Calculated properties

crystal & space group & system & method & remark & result \\
\hline
half-Heusler zirconium nickel tin & - & N-on-Sn substitution (N$_{\mathrm{Sn}}$), growth conditions most conducive to defect formation & r2SCAN with HSE06 band edges & further charges may be stable & defect formation energy at the valence band maximum (q = +1) 5.36 eV; defect formation energy at the valence band maximum (q = 0) 5.64 eV \\
Zn$_{2}$VN$_{3}$ & Cmc2$_{1}$ & Zn antisite on the vanadium site (Zn$_{\mathrm{V}}$) & HSE & - & (+3/+2) charge transition level above the VBM 0.50 eV; (+3/+2) charge transition level below the CBM 1.85 eV; (+2/+1) charge transition level above the VBM 1.14 eV; (+2/+1) charge transition level below the CBM 1.20 eV; (−2/−3) charge transition level above the VBM 1.89 eV; (−2/−3) charge transition level below the CBM 0.45 eV \\